First-principles data

crystal & symmetry & functional & remark & result \\
\hline
MgZnO2 & Pmmn & r2SCAN & - & volume of the unit cell 76.10 Å³; number of formula units Z 2 \\
orthorhombic Zn₂HgS₃ & No. 44 & r2SCAN+rVV10 & - & volume of the unit cell 254.0 Å³; number of formula units Z 2 \\
hexagonal Al₂BaO₄ & No. 182 & r2SCAN+D3(BJ)-ATM & - & volume of the unit cell (14 atoms) 206.9 Å³ \\
cubic UCs₂I₆ & No. 225 & PET-OMat-S (machine-learned potential) & - & volume of the unit cell 1833 Å³; number of atoms in the cell 36; volume per atom 50.91 Å³ \\
cubic NbCrSrBaO₆ & No. 216 & MACE-MPA-0 (machine-learned potential) & not the ground state & volume of the unit cell (40 atoms) 531.8 Å³ \\
triclinic GeSbF₅ & No. 1 & r2SCAN+rVV10 & - & volume of the unit cell 221.8 Å³; number of formula units Z 2 \\
CuAlTe2 & I-42d & RPBE & - & volume of the unit cell (16 atoms) 465.1 Å³ \\
monoclinic Y₂O₆C₂ & No. 12 & r2SCAN & - & volume of the unit cell 235.6 Å³; number of formula units Z 2 \\
cubic BiGa & No. 221 & LDA & - & volume of the unit cell (Z = 1) 47.56 Å³ \\
cubic In₃Tm & No. 221 & r2SCAN & - & volume of the unit cell (4 atoms) 95.76 Å³ \\
trigonal Pt₂SSe₂Te & No. 156 & rVV10 & - & volume of the unit cell (6 atoms) 133.1 Å³ \\
L11 NiCu & R-3m & EAM (force field) & - & volume of the unit cell (hexagonal axes, 6 atoms) 67.96 Å³ \\
α-Sn & Fd-3m & GFN1-xTB (tight binding) & - & volume of the unit cell (8 atoms) 275.5 Å³; volume per atom 34.43 Å³ \\
tetragonal Hf₅H₄S₂ & No. 139 & r2SCAN & - & volume of the unit cell (Z = 2) 293.7 Å³; volume per atom 13.35 Å³ \\
monoclinic TaRb₃S₆ & No. 4 & rev-vdW-DF2 & - & volume of the unit cell (20 atoms) 556.8 Å³ \\
monoclinic K₄P₃Cl₃ & No. 8 & rev-vdW-DF2 & doubtful: it relaxed to a cell whose proportions differ from the given one's by over 8% & volume of the unit cell (Z = 2) 712.0 Å³ \\